TiCoIrSi [No. 216] / r²SCAN / energy above hull: 24 meV/atom / cohesive energy: 6.09 eV/atom / density: 10.4 g/cm³ / formation energy with spin-orbit coupling: -0.787 eV/atom
BaSrCaMoO6 [No. 216] / r²SCAN / energy above hull: 37 meV/atom / cohesive energy: 5.76 eV/atom / density: 5.27 g/cm³
Co2VO3(PO4) [Cm] / r2SCAN+U / energy above hull: 9 meV/atom / density: 4.14 g/cm³
NaBaTaS4 [No. 14] / r2SCAN+rVV10 / energy above hull: 0.0 meV/atom / cohesive energy: 5.08 eV/atom / density: 4.23 g/cm³ / formation energy with spin-orbit coupling: -1.649 eV/atom
Ba6P2NF3 [No. 12] / r2SCAN+rVV10 / energy above hull: 88 meV/atom / cohesive energy: 4.50 eV/atom / density: 4.77 g/cm³
SrInI3 [No. 63] / r2SCAN+rVV10 / energy above hull: 24 meV/atom / cohesive energy: 3.14 eV/atom / density: 4.62 g/cm³ / formation energy with spin-orbit coupling: -1.333 eV/atom
Tl2CuCdF6 [No. 139] / r²SCAN / energy above hull: 9 meV/atom / cohesive energy: 3.52 eV/atom / density: 7.47 g/cm³ / formation energy with spin-orbit coupling: -2.036 eV/atom
C14H10BrN3 [No. 9] / r2SCAN+rVV10 / energy above hull: 315 meV/atom / cohesive energy: 5.17 eV/atom / density: 1.64 g/cm³
LiMnP2S6 [No. 15] / r2SCAN+rVV10 / energy above hull: 23 meV/atom / cohesive energy: 3.72 eV/atom / density: 2.51 g/cm³
Sr3MgSi2O8 [C2/c] / r²SCAN / energy above hull: 0.0 meV/atom / cohesive energy: 6.06 eV/atom / density: 4.37 g/cm³
C15H16N2O3S [No. 2] / r2SCAN+rVV10 / energy above hull: 187 meV/atom / cohesive energy: 4.91 eV/atom / density: 1.45 g/cm³
Mn3(PO4)2 [No. 2] / r2SCAN+U / energy above hull: 17 meV/atom / density: 3.74 g/cm³ [measured: Mn3(PO4)2 (phase not stated): density 3.798 g/cm³ (X-ray cell)]
Na4Y3ScS8 [No. 166] / r²SCAN / energy above hull: 9 meV/atom / cohesive energy: 4.88 eV/atom / density: 3.11 g/cm³
TiNb3O6 [No. 148] / r2SCAN+U / energy above hull: 0.0 meV/atom / density: 5.36 g/cm³
TlAlTe2 [C2/m] / r2SCAN+rVV10 / energy above hull: 32 meV/atom / cohesive energy: 3.29 eV/atom / density: 6.28 g/cm³ / formation energy with spin-orbit coupling: -0.478 eV/atom
LiMo2(PO4)3 [P-1] / r2SCAN+U / energy above hull: 6 meV/atom / density: 3.41 g/cm³